Computed values

HSEsol predicts that Ti4NiAg (P4/mmm) (under biaxial strain of -2% in the (110) plane) has a cell volume per atom of 15.0 Å3/atom.
HSE predicts that Li3TaS4 (P-43m) has a computed minimum direct energy gap of 4.49 eV, a computed Eg (with SOC) of 4.16 eV and a computed minimum vertical band gap in the presence of SOC of 4.47 eV.
r²SCAN+SOC predicts that ScZr4 (I4/m) has a cell volume per atom of 23.4 Å3/atom.
r²SCAN+rVV10 predicts that the 2D heterostructure PtTeSe/MoTe2 has an Eb of 16.71 meV Å⁻², a vdW gap width of 3.572 angstrom and an interface dipole energy of 0.322 eV.
r²SCAN gives HfMn6GaSn5 (P-6m2) a ΔEf of -0.12 eV atom⁻¹.
LAK gives La2FeIrPd2Sb4 (P4mm) (1/1 superlattice) (remark: doubtful: it includes the strain energy of another functional's geometry) a ΔEf of -0.63 eV atom⁻¹.
r²SCAN predicts that Er2Zn17 (R-3m) has a free-carrier plasma energy without interband screening of 4.50 eV, a minimum unscreened plasma energy over polarizations of 4.42 eV, a lowest plasmon energy of 12.62 eV, a −Re(ε)/Im(ε) at a wavelength of 633 nm of 0.03, a solar absorptivity of the opaque material of 35 % and a daylight transmittance of a 10 nm film of 14 %.
r²SCAN+SOC predicts that Cu2GeTe3 (Imm2) (under biaxial strain of +1% in the (010) plane) has a cell volume per atom of 27.2 Å3/atom.
r²SCAN predicts that cubic Hf3N4 (I-43d) has a unit cell dimension a of 6.684 angstrom. In experiments on Hf3N4 (I-43d), a = 6.701 Å (Th3P4 type).
GGA-PBEsol gives Zr4C3N (Pm-3m) a density of states N(E) averaged over approximately EF ± 0.2 eV of 0.206 states/eV per atom.
r²SCAN gives CaV2Ru3 (P4/mmm) a vanadium 3d occupation number per atom of 3.8, an occupied V 3d band centre relative to EF of -2.91 eV, a ruthenium 4d occupation number per atom of 7.4 and an occupied Ru 4d band centre relative to EF of -2.89 eV.
HSE06+SOC predicts that holes in PtN2 (Pa-3) has a thermopower S with 1e+18 carriers/cm³ at 600 K of 645 μV/K, a thermopower S with 1e+19 carriers/cm³ at 600 K of 448 μV/K, a thermopower S with 1e+20 carriers/cm³ at 600 K of 259 μV/K and a thermopower S with 1e+21 carriers/cm³ at 600 K of 110 μV/K.
r²SCAN predicts that Ca4Cu3Zn (Pmm2) has a closest Cu–Cu contact distance of 2.46 angstrom, a dNN(Cu–Zn) of 2.49 angstrom, a dNN(Ca–Cu) of 2.98 angstrom and a dNN(Ca–Zn) of 3.07 angstrom.
r²SCAN+rVV10 gives SrCaIrSi (R3m) a free-carrier plasma energy without interband screening of 4.34 eV, a minimum unscreened plasma energy over polarizations of 2.31 eV, a lowest plasmon energy of 8.40 eV, a −Re(ε)/Im(ε) at a wavelength of 633 nm of 0.15, a solar absorptivity of the opaque material of 44 % and a daylight transmittance of a 10 nm film of 42 %.
r²SCAN gives Rh2Zn6Ga (C2/m) (remark: metallic, and in good metals electrons carry most of the heat) a bulk/shear modulus ratio of 2.80, a longitudinal wave speed cL of 4.71 km s⁻¹, a transverse elastic wave velocity vt of 2.32 km s⁻¹, a vm of 2.60 km s⁻¹, a Debye temperature of 324 K and a lower limit of lattice thermal conductivity of 0.91 W m-1 K-1.
r²SCAN predicts that Ra3Sr3Se2O4 (P-1) has a min. optical phonon freq. at Γ (imag. as negative) of 44.90 cm^-1, a relative permittivity εr (electronic contribution, averaged over directions) of 4.093 and a polarization-averaged long-wavelength refractive index of 2.023.
r²SCAN predicts that the (1 1 0) face of GaZr2TaO8 (P-1) (remark: perhaps lowered by a distortion) has a specific surface energy of 1.03 J/m^2.
r²SCAN predicts that K2Cd(CO3)2 (R-3m) has a potassium phonon band centre of 139 cm^-1, a cadmium phonon band centre of 124 cm^-1, a carbon phonon band centre of 989 cm^-1 and an oxygen phonon band centre of 474 cm^-1.
r²SCAN+U predicts that ZnCrP2O7 (P-1) has a Zn-site Vzz of 5.72 ×10²¹ V/m², an asymmetry parameter η of the Zn EFG tensor of 0.49, an absolute value of the nuclear quadrupole coupling constant of zinc of 16.9 MHz, a maximum zinc nuclear quadrupole resonance (NQR) frequency of 4.85 MHz, a Cr-site Vzz of 1.43 ×10²¹ V/m² and an asymmetry parameter η of the Cr EFG tensor of 0.60.
MACE-MPA-0 (machine-learned potential) predicts that Al2Hf2O7 (C2/m) has a ΔEf of -3.26 eV atom⁻¹.
r²SCAN+rVV10 with HSE06 band edges predicts that a vacancy on the O sublattice (v_O) in VO(PO4) (P4/n) (on the 2c site with fractional coordinates (0.25, 0.25, 0.75)) (remark: further charges may be stable) has a (2+/+) thermodynamic transition level above the valence band edge of 1.38 eV and a (2+/+) thermodynamic transition level below the conduction band edge of 1.72 eV.
r²SCAN gives EuH2SiO4 (I-42d) an absolute value of the nuclear quadrupole coupling constant of hydrogen of 0.024 MHz, a maximum hydrogen nuclear quadrupole resonance (NQR) frequency of 0.020 MHz, a Si-site Vzz of -0.116 ×10²¹ V/m², an asymmetry parameter η of the Si EFG tensor of 0.00, an O-site Vzz of -5.17 ×10²¹ V/m² and an asymmetry parameter η of the O EFG tensor of 0.95.
r²SCAN+rVV10 gives K2PbPuS4 (P2/m) a density-of-states mass of conduction electrons of 6.0 m0, an effective density of states at the conduction band edge at 300 K of 3.7e+20 cm^-3, a gap to the next-higher conduction band in the same spin channel of 0.06 eV, a valence-band hole effective mass of 1.0 m0, a hole density-of-states effective mass of 1.3 m0 and a VB effective density of states at 300 K of 3.5e+19 cm^-3.
HSE gives migration of the Ta interstitial in zircon-type HfSiO4 (q = +2, unpaired electrons: 1) a migration barrier along [0 0 1] of 0.34 eV.